La2NiCuSi4 (space group Amm2), -1.2% biaxial strain in the (001) plane / PBEsol+DMFT / Sommerfeld coefficient 4.896 mJ/(mol K²)
Ti2AlN (space group R-3m, rhombohedral) / PBEsol+DMFT / Sommerfeld coefficient 5.452 mJ/(mol K²); vs measured: Ti2AlN (MAX phase, P63/mmc): Sommerfeld coefficient = 5.92 mJ/(mol K²) (low-temperature heat capacity)
WV2CN2 (space group I4/mmm) / PBEsol+DMFT / Sommerfeld coefficient 18.204 mJ/(mol K²)
Rb2PdPtO4 (space group Amm2) / PBEsol+DMFT / Sommerfeld coefficient 31.032 mJ/(mol K²)
ZrVSe2Te2 (space group P2/m, monoclinic) / PBEsol+DMFT / Sommerfeld coefficient 34.572 mJ/(mol K²)
HfTa2Mn3 (space group P4/mmm, tetragonal), (110)-oriented surface, d_slab = 4.3 Å / PBEsol+DMFT / Sommerfeld coefficient 75.84 mJ/(mol K²)
titanium(III) nitride (TiN) (space group P-62m, hexagonal) / PBEsol+DMFT / Sommerfeld coefficient 5.764 mJ/(mol K²); vs measured: TiN (B1, Fm-3m): Sommerfeld coefficient = 3.3 mJ/(mol K²) (low-temperature specific heat)
PtNi3Al4 (space group Im-3m, cubic) / PBEsol+DMFT / Sommerfeld coefficient 7.832 mJ/(mol K²)
Ni3AgSn2Sb (space group Cm, monoclinic), +3% equibiaxial strain in (100) / PBEsol+DMFT / Sommerfeld coefficient 8.659 mJ/(mol K²)
3R-NbS2 (space group R3m) / PBEsol+DMFT / Sommerfeld coefficient 7.455 mJ/(mol K²); vs measured: NbS2 (2H, P63/mmc): Sommerfeld coefficient = 18 mJ/(mol K²) (approximate value)
L10 VRh, (101)-oriented surface, d_slab = 4.3 Å / PBEsol+DMFT / Sommerfeld coefficient 16.180 mJ/(mol K²)
V2W (space group P-3m1, trigonal), (10-10)-oriented surface, d_slab = 3.7 Å / PBEsol+DMFT / Sommerfeld coefficient 13.440 mJ/(mol K²)
cobalt monoselenide (CoSe), two-dimensional crystal / PBEsol+DMFT / Sommerfeld coefficient 5.986 mJ/(mol K²)
TaCo6Ti5 (space group Cmmm, orthorhombic) / PBEsol+DMFT / Sommerfeld coefficient 73.93 mJ/(mol K²)
Cs2NiRhS4 (space group P2/m), 1 + 1 superlattice / PBEsol+DMFT / Sommerfeld coefficient 27.160 mJ/(mol K²)
TaCoNi2, (100) thin film, ca. 7 Å thick / PBEsol+DMFT / Sommerfeld coefficient 14.740 mJ/(mol K²)
PtV2S6 (space group C2/m, monoclinic), two-dimensional crystal, 1 monolayer / PBEsol+DMFT / Sommerfeld coefficient 4.338 mJ/(mol K²)
Sr2PdGa3 (space group P-6m2) / PBEsol+DMFT / Sommerfeld coefficient 8.670 mJ/(mol K²)
orthorhombic MnAl6, uniaxially strained by -1.5% along [001] / PBEsol+DMFT / Sommerfeld coefficient 5.502 mJ/(mol K²)
Ta5VAg2 (space group P-4m2) / PBEsol+DMFT / Sommerfeld coefficient 60.216 mJ/(mol K²)
Nb2VAu (space group Ama2, orthorhombic), keeping the Nb2VRh lattice / PBEsol+DMFT / Sommerfeld coefficient 27.140 mJ/(mol K²)
Nb5Mn4Co (space group P4/mmm, tetragonal) / PBEsol+DMFT / Sommerfeld coefficient 34.03 mJ/(mol K²)
CaTa2NbO8 (space group Cm) / PBEsol+DMFT / Sommerfeld coefficient 29.78 mJ/(mol K²)
TaNi7 (space group P-6m2) / PBEsol+DMFT / Sommerfeld coefficient 26.688 mJ/(mol K²)
Co4Ga3Ge (space group P4/mmm, tetragonal), uniaxially strained by +1% along [110] / PBEsol+DMFT / Sommerfeld coefficient 32.192 mJ/(mol K²)
dinickel phosphide (Ni2P) (space group Fm-3m, cubic) / PBEsol+DMFT / Sommerfeld coefficient 6.525 mJ/(mol K²)
NbPd2 (space group Immm, orthorhombic) / PBEsol+DMFT / Sommerfeld coefficient 4.521 mJ/(mol K²)
Hf4TiTa (space group Amm2, orthorhombic) / PBEsol+DMFT / Sommerfeld coefficient 26.244 mJ/(mol K²)
VSnSe4 (space group C2/m) / PBEsol+DMFT / Sommerfeld coefficient 22.140 mJ/(mol K²)
TaRh2 (space group Cmmm), -0.75% biaxial strain in the (100) plane / PBEsol+DMFT / Sommerfeld coefficient 3.300 mJ/(mol K²)
Hf3Mn2Pd (space group P4/mmm, tetragonal), (110)-oriented surface, d_slab = 4.5 Å / PBEsol+DMFT / Sommerfeld coefficient 79.50 mJ/(mol K²)
Ru2ZnGa (space group I4/mmm, tetragonal), keeping the Fe2ZnGa lattice / PBEsol+DMFT / Sommerfeld coefficient 11.820 mJ/(mol K²)